DFT results

When ScAgO in P4/nmm is calculated with r²SCAN, the volume of the unit cell is 94.44 Å³ and the number of formula units Z is 2.
We ran PBE+D3(BJ) on Sn$_2$WNbS$_8$ in Cm and found that its volume of the unit cell (Z = 2) is 490.3 Å³ and its volume per atom is 20.43 Å³.
We ran HSE06 on YLaSbSe in P2/m and found that its volume of the conventional unit cell is 233.3 Å³, its number of atoms in the cell is 8 and its volume per atom is 29.16 Å³.
We ran r²SCAN on ScHf2Zr2 in C2/m and found that its unit-cell volume is 230.3 Å³ and its number of formula units Z is 2.
We ran PBEsol+D3 on InAuGeS$_4$ in I$\bar{4}$ and found that its unit cell volume is 314.7 Å³, its number of atoms in the cell is 14 and its volume per atom is 22.48 Å³.
When OsTiTe in F$\bar{4}$3m is calculated with PBEsol, the unit cell volume is 228.9 Å³ and the number of formula units Z is 4.
We ran r²SCAN on CaC$_2$ (calcium carbide) in R$\bar{3}$m and found that its volume of the unit cell (hexagonal axes, 9 atoms) is 152.2 Å³.
We ran PBEsol on OsSb$_2$ (osmium diantimonide) in Pnnm and found that its cell volume V (6 atoms) is 127.6 Å³.